Within DFT-r2SCAN, orthorhombic S5 Sc4 Si1 Y2 in #65 is found to have a mean atomic volume of 19.6 A^3/atom.
triclinic Hg1 Pb1 Se2 Te2 Zn2 in #1 was studied in MACE-MPA-0 (machine-learned potential), where its mean atomic volume equals 31.5 A^3/atom.
Within MACE-MPA-0 (machine-learned potential), cubic praseodymium gallate in #221 is found to have a mean atomic volume of 11.8 A^3/atom.
Within DFT-PBEsol, hexagonal intermetallic Hf6CrSn2 in #189 (+2.4% biaxial strain parallel to (10-10)) is found to have a mean atomic volume of 20.8 A^3/atom.
hexagonal titanium lead carbide Ti4PbC3 in #194 was studied in DFT-r2SCAN, where its mean atomic volume equals 12.8 A^3/atom.
monoclinic copper vanadium selenide CuV2Se4 in #12 was studied in PET-OMat-S (machine-learned potential), where its mean atomic volume equals 18.3 A^3/atom.
Within DFT (LDA), monoclinic Br2 Hf2 Hg1 I2 in #12 is found to have a mean atomic volume of 28.2 A^3/atom.
tetragonal I1 Sb5 Sr8 in #82 was studied in r2SCAN+rVV10, where its mean atomic volume equals 35.6 A^3/atom.